Computed values

Task: estimate the DFT-PBE result for tungsten diphosphide (WP$_2$) [Cmc2$_1$].
Answer: volume of the unit cell (Z = 4) 178.9 Å³ and volume per atom 14.91 Å³

Q: What does DFT (LDA) give for TaWCrP3 [P3m1]?
A: The volume of the unit cell is 82.36 Å³ and the number of atoms in the cell is 6.

Q: What does DFT-PBE give for VBGe$_2$ [R3m]?
A: The volume of the unit cell (hexagonal axes) is 209.3 Å³ and the number of formula units Z is 3.

Task: estimate the DFT-r2SCAN result for MgZnSe$_2$ [P3m1].
Answer: volume of the unit cell (4 atoms) 97.89 Å³ and volume per atom 24.47 Å³

Q: What does DFT-r2SCAN give for CoAuCu3In [P3m1]?
A: The volume of the unit cell is 84.88 Å³, the number of formula units Z is 1 and the volume per atom is 14.15 Å³.

Q: What does PBE0 give for O3-NaScO$_2$?
A: The volume of the unit cell (hexagonal axes) is 140.0 Å³, the number of formula units Z is 3 and the volume per atom is 11.67 Å³.

Task: estimate the MACE-MPA-0 (machine-learned potential) result for HfSiGe$_2$O$_8$ [P$\bar{1}$].
Answer: volume of the unit cell 118.9 Å³ and number of atoms in the cell 12

Task: estimate the MACE-MPA-0 (machine-learned potential) result for δ-molybdenum mononitride [P6$_3$mc].
Answer: volume of the unit cell 159.1 Å³ and number of formula units Z 8